DFT results

r2SCAN+rVV10 predicts that stannite-type ZnCu2SiTe4 has an E_above_hull of 11 meV/atom, a cohesive energy per atom of 3.30 eV atom⁻¹, a crystallographic density Dx of 5.80 g/cm³ and a formation energy with SOC of -0.197 eV atom⁻¹. In the lab, it shows a density of 5.77 g/cm³ (stannite, 300 K, X-ray).
DFT (r2SCAN) gives TiAl3 (space group I4/mmm) an Im ε_inter at ħω = 0.5 eV of 42, an Im ε_inter at ħω = 0.75 eV of 33, an Im ε_inter at ħω = 1 eV of 20, an Im ε_inter at ħω = 1.25 eV of 24, an Im ε_inter at ħω = 1.5 eV of 27 and an Im ε_inter at ħω = 2 eV of 26.
DFT (r2SCAN) predicts that W3TiLiSi8N16 (space group R3m) has an atomic volume of 10.8 Å³/atom.
DFT-PBEsol gives Cs3Rb3TeSe5 (space group P31m) (1 + 1 superlattice) (remark: doubtful) a mean high-frequency relative permittivity of 4.209 and an isotropically averaged refractive index n(λ → ∞) of 2.052.